Simulation summary

With r2SCAN, we obtain for the hafnium nickel palladium arsenide Hf₃NiPd₃As₄ (Pm, no. 6) a cell volume of 192.1 Å³ and a number of formula units Z of 1.
Calculations on AgZnPS4 (I-4) with r2SCAN yield a volume of the conventional unit cell of 311.5 Å³ and a number of atoms in the cell of 14.
With r2SCAN+rVV10, we obtain for ScTiSbO₆ (P4₂nm, no. 102) a volume of the conventional unit cell of 202.9 Å³, a number of atoms in the cell of 18 and a volume per atom of 11.27 Å³.
With SevenNet-0 (machine-learned potential), we obtain for silver subfluoride (Ag2F) (P-3m1) a conventional cell volume (3 atoms) of 46.79 Å³.
With r2SCAN, we obtain for Y(SeO₃)F (P1̄, no. 2) a cell volume of 196.1 Å³, a number of atoms in the cell of 12 and a volume per atom of 16.34 Å³.
Calculations on the potassium lanthanum selenide KLaSe₂ (P6₃/mmc, no. 194) with LDA yield a cell volume V of 242.1 Å³, a number of formula units Z of 2 and a volume per atom of 30.26 Å³.
With PBEsol, we obtain for HfSi₃O₈ (C222, no. 21) a cell volume (Z = 2) of 237.6 Å³ and a volume per atom of 9.899 Å³.
With PBEsol+D3(BJ), we obtain for Sb (I41/amd) a cell volume V of 107.2 Å³ and a number of atoms in the cell of 4.
With PBE, we obtain for marcasite FeTe₂ a conventional cell volume (6 atoms) of 128.1 Å³.
With PBEsol, we obtain for Ca3Cd8 (Im-3m) a unit cell volume (Z = 4) of 1079 Å³.
With r2SCAN, we obtain for IrVO4 (P2/c) a cell volume V of 120.4 Å³ and a number of formula units Z of 2.
Calculations on the strontium lanthanum iron oxide SrLaFe₂O₆ (Fm3̄m, no. 225) with r2SCAN yield a volume of the conventional unit cell of 459.6 Å³ and a number of formula units Z of 4.
With SevenNet-0 (machine-learned potential), we obtain for Sn₂Ge₃C₅Si₂ (P1, no. 1) a volume of the unit cell (Z = 1) of 173.3 Å³ and a volume per atom of 14.44 Å³.
Calculations on ScPb₂PS₆ (Fm3̄m, no. 225) with PBEsol yield a conventional cell volume of 819.3 Å³ and a number of atoms in the cell of 40.
Calculations on GaAl7N8 (Cm) with PET-OMAD-S (machine-learned potential) yield a volume of the unit cell of 338.6 Å³ and a number of formula units Z of 2.
Calculations on intermetallic CeFe₅Al₄ (R3̄m, no. 166) with PBE yield a conventional cell volume (hexagonal axes, Z = 3) of 386.4 Å³.